{"formula": "YPt₄Au", "sg": "F-43m, cubic", "xc": "r²SCAN", "superconducting gap Δ [meV]": 0.12, "λL [nm]": 47, "coherence length [nm]": 720, "renormalized Sommerfeld coefficient γ0(1 + λep) [mJ/(K² mol of formula units)]": 9.5, "spin-summed density of states at the Fermi energy [per eV per atom]": 0.43, "ħΩ_p [eV]": 5.3}
{"formula": "ZrNbB₄", "sg": "P6/mmm, hexagonal", "xc": "r²SCAN", "superconducting gap Δ [meV]": 0.059, "λL [nm]": 33, "coherence length [nm]": 2300, "renormalized Sommerfeld coefficient γ0(1 + λep) [mJ/(K² mol of formula units)]": 4.3, "spin-summed density of states at the Fermi energy [per eV per atom]": 0.22, "ħΩ_p [eV]": 7.0}